First-principles data

r2SCAN run on Pb2RhF7 in P21/c finished: ⟨V_Bader⟩(Pb) = 20.4 Å^3, ⟨V_Bader⟩(Rh) = 11.9 Å^3, ⟨V_Bader⟩(F) = 13.3 Å^3
LDA run on Hf2Zr2CrN5 in Immm, ferromagnetic order (remark: doubtful: it includes the strain energy of another functional's geometry) finished: formation energy per atom = -1.8 eV atom⁻¹
PBEsol run on Au2CrO2 in P-3m1, +1% biaxial (0001) strain at constant perpendicular cell length finished: lowest ω_opt(Γ) (< 0 if imaginary) = 25.82 1/cm
r2SCAN+rVV10 run on C12H12AgNO3S in P2_1 finished: mean atomic volume = 10 Å³ per atom
r2SCAN and r2SCAN+rVV10 run on BaAl2Se4 in Cccm finished: high-frequency dielectric constant = 4.78, phonon contribution to the static permittivity = 3.26, index of refraction (n) = 2.19, double refraction = 0.121, sub-bandgap reflectance = 0.139, electronic polarizability volume = 26.6 Å³ per formula unit
r2SCAN+U+rVV10 run on MgV6O5F19 in P1 finished: maximum spin moment within an atomic sphere = 0.73 μ_B
r2SCAN run on Ti2Nb6Mo in P-1 finished: bare conduction-electron plasma energy Ep = 4.97 eV, minimum Drude plasma frequency over polarization directions = 4.64 eV, position of the lowest plasmon resonance = 10.51 eV, localized surface plasmon resonance quality factor −ε1/ε2 at 633 nm = 0.26, opaque-surface solar absorptance α_sol = 31 %, T_vis of a 10 nm film = 22 %
PBEsol run on BaSr2Pd6Sn3 in C2/m finished: formation energy per atom = -0.7 eV atom⁻¹
r2SCAN run on A-site-ordered spinel CuInCr4Se8, temperature: 600 K finished: percentage ratio of third-order to harmonic forces under classical thermal sampling = 24, percent of heat-carrying phonon scattering due to four-phonon processes = 13, percentage of lattice thermal conductivity from wave-like tunnelling = 7
r2SCAN run on Sc4SbTe3 in P6_3/mmc finished: formation energy per atom = -1.3 eV atom⁻¹
r2SCAN+SOC run on HfTa2Nb2 in R-3m, (11-20) slab, 11.7 Å thick layer (remark: doubtful: it includes the strain energy of another functional's geometry) finished: surface energy σ = 2.3 J/m²
r2SCAN+U run on La3YFe4O12 in Pm finished: formation energy per atom = -2.8 eV atom⁻¹
r2SCAN run on PdPt3Ge4 in Pm finished: interband contribution to ε2 at 0.5 eV = 43, interband contribution to ε2 at 0.75 eV = 41, interband contribution to ε2 at 1 eV = 25, interband contribution to ε2 at 1.25 eV = 19, interband contribution to ε2 at 1.5 eV = 21, interband contribution to ε2 at 2 eV = 21
r2SCAN+rVV10 run on Sn4S7Te in Pm, In substituting for Sn (site 2 of 4), In doping level: 12.5% (remark: doubtful: the average over energy may be far from the value at the Fermi level itself, and can even change the other way) finished: near-Fermi-level density of states (DOS, window half-width ≈ 0.4 eV) = 0.387 states/eV per atom
r2SCAN run on Fe2Pt8Au in C2/m finished: formation energy per atom = -0.2 eV atom⁻¹
r2SCAN run on alpha-ScO(OH) in Pnma finished: mean atomic volume = 10 Å³ per atom